r²SCAN gives monoclinic Ti5C4O (space group C2/m, #12) a field gradient Vzz (O) of 0.49 ×10²¹ V/m², a field gradient's asymmetry (O) of 0.66, a quadrupole coupling size (O) of 0.301 MHz and a highest NQR line (O) of 0.084 MHz. r²SCAN predicts that orthorhombic BaF3 (space group Pmmn, #59) has a field gradient Vzz (Ba) of 3.39 ×10²¹ V/m², a field gradient's asymmetry (Ba) of 0.12, a quadrupole coupling size (Ba) of 19.3 MHz and a highest NQR line (Ba) of 9.69 MHz. r2SCAN+rVV10 gives tetragonal ZrK2I2Cl4 (space group I4/mmm, #139) a field gradient Vzz (Cl) of 3.43 ×10²¹ V/m², a field gradient's asymmetry (Cl) of 0.57, a quadrupole coupling size (Cl) of 6.78 MHz and a highest NQR line (Cl) of 3.57 MHz. r2SCAN+rVV10 gives monoclinic PuNaRbS3 (space group P21/m, #11) a field gradient Vzz (Rb) of -6.75 ×10²¹ V/m², a field gradient's asymmetry (Rb) of 0.20, a quadrupole coupling size (Rb) of 21.8 MHz, a highest NQR line (Rb) of 11.0 MHz, a field gradient Vzz (Na) of 0.82 ×10²¹ V/m² and a field gradient's asymmetry (Na) of 0.31. r2SCAN+rVV10 gives orthorhombic HgAgNaBr4 (space group Imma, #74) a field gradient Vzz (Na) of 0.136 ×10²¹ V/m², a field gradient's asymmetry (Na) of 0.43, a quadrupole coupling size (Na) of 0.342 MHz, a highest NQR line (Na) of 0.176 MHz, a field gradient Vzz (Ag) of 2.63 ×10²¹ V/m² and a field gradient's asymmetry (Ag) of 0.55. r2SCAN+U gives triclinic VSb4O12 (space group P1, #1) a field gradient Vzz (V) of 5.15 ×10²¹ V/m², a field gradient's asymmetry (V) of 0.37, a quadrupole coupling size (V) of 6.48 MHz and a highest NQR line (V) of 1.37 MHz. r2SCAN+rVV10 predicts that Rb2ScInBr6 (space group R-3) has a field gradient Vzz (Rb) of 2.03 ×10²¹ V/m², a field gradient's asymmetry (Rb) of 0.00, a quadrupole coupling size (Rb) of 6.57 MHz, a highest NQR line (Rb) of 3.28 MHz, a field gradient Vzz (Sc) of 0.26 ×10²¹ V/m² and a field gradient's asymmetry (Sc) of 0.00. r²SCAN predicts that monoclinic Al2Au4Mg3 (space group C2/m, #12) has a field gradient Vzz (Al) of -1.70 ×10²¹ V/m², a field gradient's asymmetry (Al) of 0.05, a quadrupole coupling size (Al) of 6.03 MHz and a highest NQR line (Al) of 1.81 MHz. r²SCAN predicts that tetragonal Ga2Fe5Si (space group I4/mmm, #139) has a field gradient Vzz (Ga) of -3.37 ×10²¹ V/m², a field gradient's asymmetry (Ga) of 0.00, a quadrupole coupling size (Ga) of 13.9 MHz, a highest NQR line (Ga) of 6.97 MHz, a field gradient Vzz (Si) of -0.15 ×10²¹ V/m² and a field gradient's asymmetry (Si) of 0.00. r2SCAN+rVV10 predicts that trigonal CdKAsCl6 (space group P312, #149) has a field gradient Vzz (K) of -0.55 ×10²¹ V/m², a field gradient's asymmetry (K) of 0.00, a quadrupole coupling size (K) of 0.800 MHz, a highest NQR line (K) of 0.400 MHz, a field gradient Vzz (Cd) of 1.09 ×10²¹ V/m² and a field gradient's asymmetry (Cd) of 0.00. r²SCAN gives orthorhombic Ga2CuSr3 (space group Pnma, #62) a field gradient Vzz (Cu) of 5.44 ×10²¹ V/m², a field gradient's asymmetry (Cu) of 0.70, a quadrupole coupling size (Cu) of 28.9 MHz and a highest NQR line (Cu) of 15.6 MHz. r²SCAN gives tetragonal Fe2Nb2Ta3 (space group I4/mmm, #139) a field gradient Vzz (Nb) of 3.37 ×10²¹ V/m², a field gradient's asymmetry (Nb) of 0.00, a quadrupole coupling size (Nb) of 26.1 MHz, a highest NQR line (Nb) of 4.35 MHz, a field gradient Vzz (Fe) of -2.49 ×10²¹ V/m² and a field gradient's asymmetry (Fe) of 0.00. r²SCAN gives tetragonal Al4Ti2Zr (space group I4/mmm, #139) a field gradient Vzz (Zr) of 3.90 ×10²¹ V/m², a field gradient's asymmetry (Zr) of 0.38, a quadrupole coupling size (Zr) of 16.6 MHz, a highest NQR line (Zr) of 4.85 MHz, a field gradient Vzz (Ti) of -3.08 ×10²¹ V/m² and a field gradient's asymmetry (Ti) of 0.12. r²SCAN predicts that orthorhombic In4Ni2YSr (space group Amm2, #38) has a field gradient Vzz (Sr) of 3.59 ×10²¹ V/m², a field gradient's asymmetry (Sr) of 0.75, a quadrupole coupling size (Sr) of 26.5 MHz, a highest NQR line (Sr) of 4.21 MHz, a field gradient Vzz (Y) of 6.60 ×10²¹ V/m² and a field gradient's asymmetry (Y) of 0.95. r²SCAN predicts that hexagonal CrBeLa3S7 (space group P63, #173) has a field gradient Vzz (La) of 11.7 ×10²¹ V/m², a field gradient's asymmetry (La) of 0.47, a quadrupole coupling size (La) of 58.1 MHz, a highest NQR line (La) of 12.2 MHz, a field gradient Vzz (Be) of 0.036 ×10²¹ V/m² and a field gradient's asymmetry (Be) of 0.00. r²SCAN gives Sc4CuAgGa2 (space group R-3m) a field gradient Vzz (Cu) of 0.35 ×10²¹ V/m², a field gradient's asymmetry (Cu) of 0.00, a quadrupole coupling size (Cu) of 1.86 MHz, a highest NQR line (Cu) of 0.932 MHz, a field gradient Vzz (Ag) of -0.59 ×10²¹ V/m² and a field gradient's asymmetry (Ag) of 0.00. r2SCAN+U predicts that rhombohedral MnCu3Cs2F12 (space group R-3m, #166) has a field gradient Vzz (Cs) of -0.28 ×10²¹ V/m², a field gradient's asymmetry (Cs) of 0.06, a quadrupole coupling size (Cs) of 0.024 MHz, a highest NQR line (Cs) of 0.005 MHz, a field gradient Vzz (Cu) of -21.9 ×10²¹ V/m² and a field gradient's asymmetry (Cu) of 0.05. r²SCAN predicts that LaY5S6 (space group C2/m) has a field gradient Vzz (La) of -0.79 ×10²¹ V/m², a field gradient's asymmetry (La) of 0.13, a quadrupole coupling size (La) of 3.91 MHz and a highest NQR line (La) of 0.837 MHz. r²SCAN predicts that Ti2V2Zn (space group I4/mmm) has a field gradient Vzz (Ti) of 1.14 ×10²¹ V/m², a field gradient's asymmetry (Ti) of 0.14, a quadrupole coupling size (Ti) of 6.82 MHz, a highest NQR line (Ti) of 1.46 MHz, a field gradient Vzz (V) of 2.06 ×10²¹ V/m² and a field gradient's asymmetry (V) of 0.20. r²SCAN gives orthorhombic AlGa3Mg (space group Cmce, #64) a field gradient Vzz (Mg) of -0.76 ×10²¹ V/m², a field gradient's asymmetry (Mg) of 0.05, a quadrupole coupling size (Mg) of 3.65 MHz, a highest NQR line (Mg) of 1.09 MHz, a field gradient Vzz (Al) of -2.05 ×10²¹ V/m² and a field gradient's asymmetry (Al) of 0.06. r²SCAN gives K3Nb8O21 (space group P63/mcm) a field gradient Vzz (K) of 1.14 ×10²¹ V/m², a field gradient's asymmetry (K) of 0.91, a quadrupole coupling size (K) of 1.67 MHz and a highest NQR line (K) of 0.943 MHz. r²SCAN gives monoclinic Pt8CoV2 (space group C2/m, #12) a field gradient Vzz (V) of -1.21 ×10²¹ V/m², a quadrupole coupling size (V) of 1.52 MHz and a highest NQR line (V) of 0.325 MHz. r2SCAN+rVV10 gives orthorhombic TaCu2KSe4 (space group Ama2, #40) a field gradient Vzz (K) of -0.58 ×10²¹ V/m², a field gradient's asymmetry (K) of 0.09, a quadrupole coupling size (K) of 0.839 MHz, a highest NQR line (K) of 0.420 MHz, a field gradient Vzz (Ta) of -6.51 ×10²¹ V/m² and a field gradient's asymmetry (Ta) of 0.16. r2SCAN+rVV10 gives C16H32CoN6O14 (space group P-1) a field gradient Vzz (Co) of -16.4 ×10²¹ V/m², a field gradient's asymmetry (Co) of 0.48, a quadrupole coupling size (Co) of 167 MHz and a highest NQR line (Co) of 34.8 MHz.